First-principles data

We ran PBEsol on C54 titanium disilicide ([010] axis strained uniaxially by +0.75%) and found that its distance from Ti to its farthest first-shell neighbor is 2.771 angstrom and its mean lateral strain ε_lat is -0.044 %.
When orthorhombic TiTa2NbC4 (space group Cmmm, No. 65) (+1.6% isotropic strain within the (001) plane) is calculated with LDA, the distance from Ti to its farthest first-shell neighbor is 2.209 angstrom and the strain along the (001) plane normal is -0.890 %.